| crystal | space group | method | remark | magnetic moment [Bohr magnetons per atom] |
|---|---|---|---|---|
| trigonal zirconium oxide (Zr<sub>2</sub>O) | #164 | r2SCAN | - | 0.00 |
| rhombohedral magnesium manganese fluoride (MgMn<sub>2</sub>F<sub>6</sub>) | #148 | LDA+U | - | 1.11 |
| CaCo4O8 | C2/m | r²SCAN+U | - | 0.00 |
| trigonal potassium barium molybdenum fluoride (KBaMoF<sub>6</sub>) | #163 | r²SCAN+U | - | 0.33 |
| orthorhombic barium indium oxide (Ba<sub>4</sub>InO) | #63 | vdW-DF3-opt2 | the magnetic order is undecided | 0.17 |
| cubic intermetallic LaMn<sub>2</sub> | #227 | r²SCAN+rVV10 | not the ground state | 2.06 |
| tetragonal intermetallic Mn<sub>2</sub>Pt<sub>3</sub> | #139 | BEEF-vdW | not the ground state | 1.78 |
| SrReO3 | C2/m | r2SCAN | - | 0.00 |